Calculated properties

According to r2SCAN meta-GGA, HoCu4Ag (F-43m, cubic) has a superconducting temperature at other mu star without 4f moments (0.10) of 0.14 K and a superconducting temperature at other mu star without 4f moments (0.16) of 0.00 K.